Computed values

DFT-r2SCAN gives triclinic CaGe2O5 an electron effective mass m* of 0.37 m0.
DFT-r2SCAN gives sodium niobium selenide (NaNbSe2) (space group P63/mmc) an electron effective mass m* of 0.60 m0.
WC predicts that Sn3SiC4 (space group P-43m) has an electron effective mass m* of 1.56 m0.
DFT-PBE predicts that calcium cyanamide (space group R-3m) (4 GPa) has an electron effective mass m* of 0.61 m0.
LAK predicts that hexagonal lanthanum oxysulfide has an electron effective mass m* of 1.00 m0.
When unstrained SiC (zincblende, F-43m) is measured, the electron mass is 0.31 m_e. DFT-r2SCAN gives 3C-silicon carbide (ε_[110] = -1%, uniaxial) an electron effective mass m* of 0.29 m0.
DFT-r2SCAN predicts that Sr3SnSeS3 (space group Pmn21) has an electron effective mass m* of 0.22 m0.
DFT (LDA) gives AlB2N3 (space group I-4m2) an electron effective mass m* of 0.43 m0.